Computed values

According to BLYP, α-Sr has a unit cell volume of 224.4 Å³, a number of atoms in the cell of 4 and a volume per atom of 56.09 Å³. According to r2SCAN+rVV10, TaPtTe3 [P2_1/c] has a volume of the unit cell of 517.0 Å³ and a number of formula units Z of 4. At the DFT-LDA level, ScInAl2N4 [I-4] shows a cell volume V of 194.3 Å³ and a number of formula units Z of 2. At the PET-OMat-S (machine-learned potential) level, La6SbBi5 [C2/m] shows a unit-cell volume (Z = 2) of 879.7 Å³.